DFT results

formula & method & remark & thermoelectric power at 300 K [μV/K] \\
\hline
amorphous Ta66N34 & r²SCAN & a learned potential made the glass; some cells are partly ordered; not converged & -1.8 \\